- SrMn2As2 [P-3m1]: revPBE+D3 (remark: in its own antiferromagnetic order) total magnetic moment 0.00 μB/formula unit
- rock-salt CaTe [Fm-3m]: HSEsol total magnetic moment 0.00 μB/formula unit